Crystal; Symmetry; Theory; Enthalpy of formation [eV atom⁻¹]
orthorhombic BeAg₂TiTe₄; Ama2; DFT (PBEsol); -0.2